{"formula": "ZnTe (100)/BaO (100)", "xc": "r²SCAN+rVV10 with HSE06 band edges", "VBO (ZnTe relative to BaO) [eV]": 1.63, "CBO (ZnTe relative to BaO) [eV]": 0.440}
{"formula": "Sr₂PdO₃ (001)/La₂Hf₂O₇ (110)", "xc": "r²SCAN+rVV10 with HSE06 band edges", "VBO (Sr₂PdO₃ relative to La₂Hf₂O₇) [eV]": 1.82, "CBO (Sr₂PdO₃ relative to La₂Hf₂O₇) [eV]": -2.06}
{"formula": "LiC (011)/RhF₃ (011̄2)", "xc": "r²SCAN+rVV10 with HSE06 band edges", "VBO (LiC relative to RhF₃) [eV]": -0.110, "CBO (LiC relative to RhF₃) [eV]": 1.33}
{"formula": "Cu₂HgGeS₄ (103)/CuGaS₂ (103), lattice match 2", "xc": "r²SCAN+rVV10 with HSE06 band edges", "VBO (Cu₂HgGeS₄ relative to CuGaS₂) [eV]": 0.105, "CBO (Cu₂HgGeS₄ relative to CuGaS₂) [eV]": -0.995}
{"formula": "Fm-3m GeTe(100) on P63/mmc Al5C3N(0001)", "xc": "r²SCAN+rVV10 with HSE06 band edges", "VBO (GeTe relative to Al₅C₃N) [eV]": 1.03, "CBO (GeTe relative to Al₅C₃N) [eV]": -0.99}
{"formula": "BAs (111)B/hexagonal MoTe₂ (0001)", "xc": "r²SCAN+rVV10 with HSE06 band edges", "VBO (BAs relative to MoTe₂) [eV]": 0.0608, "CBO (BAs relative to MoTe₂) [eV]": 0.607}
{"formula": "ZnIn₂Se₄ (100)/AlInP₂ (100) [zincblende (110)]", "xc": "r²SCAN+rVV10 with HSE06 band edges", "VBO (ZnIn₂Se₄ relative to AlInP₂) [eV]": -0.203, "CBO (ZnIn₂Se₄ relative to AlInP₂) [eV]": -0.574}
{"formula": "rhombohedral GeTe (112̄0)/Ba₃SiO₅ (112)", "xc": "r²SCAN+rVV10 with HSE06 band edges", "VBO (GeTe relative to Ba₃SiO₅) [eV]": 0.77, "CBO (GeTe relative to Ba₃SiO₅) [eV]": -3.46}
{"formula": "MgO (100)/TbNiSb (110), lattice match 3", "xc": "r²SCAN+rVV10 with HSE06 band edges", "remark": "4f levels left out", "VBO (MgO relative to TbNiSb) [eV]": -3.60, "CBO (MgO relative to TbNiSb) [eV]": 2.65}
{"formula": "K₃Bi (0001)/Cs₂ZrCl₆ (111), lattice match 2", "xc": "r²SCAN+rVV10 with HSE06 band edges", "VBO (K₃Bi relative to Cs₂ZrCl₆) [eV]": 4.39, "CBO (K₃Bi relative to Cs₂ZrCl₆) [eV]": -0.359}
{"formula": "Ge₃N₄ (101̄0)/BaSnO₃ (110)", "xc": "r²SCAN+rVV10 with HSE06 band edges", "VBO (Ge₃N₄ relative to BaSnO₃) [eV]": 2.36, "CBO (Ge₃N₄ relative to BaSnO₃) [eV]": 3.60}
{"formula": "P4/nmm WO3(001) on P-3m1 BaMg2As2(0001)", "xc": "r²SCAN+rVV10 with HSE06 band edges", "VBO (WO₃ relative to BaMg₂As₂) [eV]": -2.40, "CBO (WO₃ relative to BaMg₂As₂) [eV]": -2.31}